orthorhombic Ag2CdGeS4(110) (Pmn2_1, no. 31) (terminated by Cd over S) was studied in DFT-r2SCAN, where its surface energy equals 0.27 J/m2.
tetragonal NiPdSn (I4/mmm, no. 139) was studied in DFT-PBEsol, where its density of states within about 0.2 eV of the Fermi level equals 0.686 states/eV per atom.
Ge_As in triclinic barium hexafluoroarsenate (P1, no. 1) (site 1a at 0.9 0.67 0.74) was studied in r2SCAN+rVV10 with HSE06 band edges (remark: further charges may be stable), where its transition level below conduction band (+1/0) equals 7.44 eV, its transition level above valence band (0/-1) equals 2.57 eV and its transition level below conduction band (0/-1) equals 5.48 eV.
Within r2SCAN+rVV10, Cs3ThPu2Se6 (C2/m) is found to have a calculated whole band gap of the insulating spin of 2.76 eV.
orthorhombic Ti3Nb3Ge4 (Amm2, no. 38) was studied in DFT-r2SCAN, where its nearest neighbours (Ge–Ge) equals 2.50 Å, its nearest neighbours (Ti–Ge) equals 2.58 Å and its nearest neighbours (Nb–Ge) equals 2.63 Å.
Within r2SCAN shifted to the HSE06 gap + spin-orbit coupling, tetragonal Fr2Sr2BiSb (P4mm, no. 99) is found to have a refractive index at 589 nm (across c) of 3.26 and a refractive index at 589 nm (along c) of 3.23.
tetragonal SrLaNb2O6 (I-42m, no. 121) was studied in MACE-MPA-0 (machine-learned potential), where its volume equals 13.4 Å³/atom.
Within HSE06 + spin-orbit coupling, n-type conduction in rhombohedral ZnGaPS (R3m, no. 160) is found to have a Seebeck coefficient at 300 K (doping 1e+18 per cm³) of -466 μV/K, a Seebeck coefficient at 300 K (doping 1e+19 per cm³) of -273 μV/K, a Seebeck coefficient at 300 K (doping 1e+20 per cm³) of -114 μV/K and a Seebeck coefficient at 300 K (doping 1e+21 per cm³) of -43 μV/K.
monoclinic ordered Sn3As3.5P0.5(100) (C2, no. 5) was studied in r2SCAN+rVV10, where its surface energy equals 0.53 J/m2.
monoclinic ordered In0.5Ga0.25Al0.25P0.75Sb0.25 (Cm, no. 8) (+2% biaxial strain in the (001) plane, other dimensions held) was studied in DFT-HSE06, where its calculated band gap equals 0.87 eV.
Within r2SCAN+rVV10, triclinic FeS6F2 (P-1, no. 2) (spins ferromagnetic) is found to have a calculated band gap of 1.24 eV.
Within r2SCAN+rVV10, amorphous Sb55Ga11Se18Te16 (remark: a learned potential made the glass) is found to have a density of 5.77 g/cm³.